Simulation summary

r²SCAN gives the CaHgPb(10-10) surface (space group P63/mmc) (top layer HgPb, then 2 Ca) a surface energy of 0.64 J/m2. r²SCAN gives the (131) surface of Bi4Ti3O12 (space group Aea2) a surface energy of 0.93 J/m2. r²SCAN gives the (101) surface of defect chalcopyrite CdAl2Te4 (space group I-4) a surface energy of 0.45 J/m2. r²SCAN predicts that the (101) surface of YTi4Mn2 (space group I4/mmm) has a surface energy of 1.61 J/m2. r2SCAN+rVV10 predicts that the Ca2PdZn2(013) surface (space group Immm) has a surface energy of 0.91 J/m2. r²SCAN predicts that the (411) surface of Zr5Al3 (space group I4/mcm) has a surface energy of 1.81 J/m2. r²SCAN gives the AgBHg2S4(001) surface (space group I-42m) a surface energy of 0.23 J/m2. r²SCAN predicts that the (10-11) surface of Hf4C3 (space group R-3m) (14.1 Å film) has a surface energy of 3.41 J/m2. r²SCAN gives the (102) surface of La5Th3Ge6 (space group Amm2) a surface energy of 0.99 J/m2. r²SCAN gives the tetragonal Si2W(103) surface a surface energy of 2.57 J/m2. r²SCAN predicts that the KMo2O8Sc(10-10) surface (space group P-3m1) (top layer O (out of MoO2), then MoO (out of MoO2) and 2 O) has a surface energy of 0.58 J/m2. r²SCAN gives the O3Rb2Sn(111) surface (space group Cmcm) a surface energy of 0.56 J/m2. r²SCAN gives the IrO6RbTa(112) surface (space group P4122) (remark: perhaps lowered by a distortion) a surface energy of 0.82 J/m2. r2SCAN+rVV10 predicts that the Sr(111) surface (space group Fm-3m) has a surface energy of 0.37 J/m2. r²SCAN gives the B4Ir4Tb(110) surface (space group P42/n) (top layer a half-occupied layer of Tb, then B) a surface energy of 2.07 J/m2. r²SCAN gives the (331) surface of Ni2Pd6H (space group Fm-3m) a surface energy of 1.58 J/m2. optB86b-vdW gives the (0001) surface of BiTe (space group P-3m1) a surface energy of 0.19 J/m2. PET-OMAD-S (machine-learned potential) gives the C2Hf2N3Nb3(100) surface (space group C2/m) (13.8 Å thick film) a surface energy of 3.81 J/m2. r²SCAN predicts that the (11-20) surface of CsLa3SnTe3 (space group R3m) has a surface energy of 0.64 J/m2. r²SCAN gives the AgPd2Zn(103) surface (space group P4/mmm) a surface energy of 1.40 J/m2. r2SCAN+rVV10 predicts that the (001) surface of AgCd2InS4 (space group Cm) (remark: may be polar) has a surface energy of 0.63 J/m2. r2SCAN+U gives the CuK5O4(011) surface (space group P21/c) (remark: perhaps lowered by a distortion) a surface energy of 0.39 J/m2. BEEF-vdW predicts that the BiKPb(11-20) surface (space group P63mc) (9.3 Å thick film) (remark: doubtful: it includes the strain energy of another functional's geometry) has a surface energy of 0.31 J/m2. r²SCAN predicts that the (110) surface of B2 CoGa (space group Pm-3m) has a surface energy of 1.60 J/m2.